monoclinic Br₂Cl₂H₂LiRb [C2] (-1.2% strain applied along the [010] axis) was studied in revTPSS, where its calculated E_gap equals 4.9 eV.

tetragonal AgO₄Ru [I4₁/a] was studied in HSE06, where its ion-clamped dielectric constant equals 7.33, its index of refraction equals 2.71, its birefringence Δn equals 0.157, its electronic zero-frequency reflectivity R(0) equals 0.212 and its electronic polarizability αe equals 12.6 Å³ per formula unit.

PtSnSe [P213] (at 600 K) was studied in r2SCAN, where its phonon frequency below which 50% of the heat is carried for a grain size of 100 nm equals 54 1/cm and its phonon frequency below which 90% of the heat is carried for a grain size of 100 nm equals 95 1/cm.

Within r2SCAN, tetragonal GaRhSrZn₂ [P4/mmm] is found to have a perceptual lightness L* of 70, a CIELAB a* of 1, a color parameter b* of -6 and a CIELAB chroma of 6.

Within r2SCAN+rVV10, monoclinic IrS₈Sn₃ [C2/m] is found to have a second-order elastic constant C11 of 160 GPa, a second-order elastic constant C12 of 44.6 GPa, a second-order elastic constant C13 of 24.1 GPa, a second-order elastic constant C22 of 161 GPa, a second-order elastic constant C23 of 21.5 GPa and a second-order elastic constant C33 of 41.7 GPa.

The (100) surface of ScZn12 [I4/mmm] (ending in ScZn4 over Zn) was studied in r2SCAN, where its work function φ equals 4.5 eV.

a C15 YPt₂ (100)/hexagonal LaSeF (101̄0) stack was studied in r2SCAN+rVV10, where its minimum atom–atom distance between film and substrate equals 2.14 Å and its potential step due to the interface dipole equals 0.83 eV.

Within DD-RSH-CAM, as a correction to r2SCAN+rVV10, a (001) slab of scheelite-type BaO₄W [I4₁/a] is found to have a surface ionization energy (IE) calculated with the DD-RSH-CAM hybrid functional of 9.36 eV and a depth of the DD-RSH-CAM conduction band minimum below the vacuum level of 1.16 eV.